DFT results

Within PET-MAD, by thermodynamic integration, Al₂₁Pd₈ in I4₁/a is found to have a m.p. (universal ML force field) of 1028 K, a heat of fusion by a universal potential of 392 kJ/mol and a ΔV_fus/V from a universal MLIP of 4.6 %.

Within PET-MAD, by thermodynamic integration, Pd3PtAs8 in R-3 is found to have a m.p. (universal ML force field) of 1139 K, a heat of fusion by a universal potential of 444 kJ/mol and a ΔV_fus/V from a universal MLIP of 8.5 %.

La3Ni3Zn in Cmcm was studied in PET-OMat, by thermodynamic integration, where its m.p. (universal ML force field) equals 715 K, its heat of fusion by a universal potential equals 56.0 kJ/mol and its ΔV_fus/V from a universal MLIP equals 4.2 %.

In experiments on SnPt (P63/mmc), the melting point is 1300 °C, or 1573 K. Within PET-MAD, by thermodynamic integration, NiAs-type SnPt is found to have a m.p. (universal ML force field) of 1486 K, a heat of fusion by a universal potential of 58.0 kJ/mol and a ΔV_fus/V from a universal MLIP of 4.0 %.

Within PET-MAD, by thermodynamic integration, LiIrIn2 in Fm-3m is found to have a m.p. (universal ML force field) of 1275 K, a heat of fusion by a universal potential of 90.4 kJ/mol and a ΔV_fus/V from a universal MLIP of 16.5 %.

Within PET-OMat, by thermodynamic integration, Ca5P3 in P63/mcm is found to have a m.p. (universal ML force field) of 1498 K, a heat of fusion by a universal potential of 100.8 kJ/mol and a ΔV_fus/V from a universal MLIP of 10.4 %.

Within PET-MAD, by thermodynamic integration, MoSc₂Ba₃O₉ in P3̄m1 is found to have a m.p. (universal ML force field) of 1863 K, a heat of fusion by a universal potential of 320 kJ/mol and a ΔV_fus/V from a universal MLIP of 34.7 %.